First-principles data

When Rb3AgMn2Br8 (space group P-3m1) is calculated with r²SCAN+U+rVV10, the electron DOS mass m_de is 0.46 m_e, the electron effective density of states (Nc) at 300 K is 7.9e+18 cm⁻³, the energy difference from the first conduction band to the next with the same spin is 0.63 eV, the hole mass is 1.9 m_e, the m_dh* is 3.5 m_e and the N_v at 300 K is 1.7e+20 cm⁻³. We ran r²SCAN+rVV10 on C14H16B2F4N4 (space group P2_1/c) and found that its electron DOS mass m_de is 3.7 m_e, its electron effective density of states (Nc) at 300 K is 1.8e+20 cm⁻³, its energy difference between the first and second conduction bands is 0.00 eV, its hole mass is 7.9 m_e, its m_dh* is 9.3 m_e and its N_v at 300 K is 7.1e+20 cm⁻³.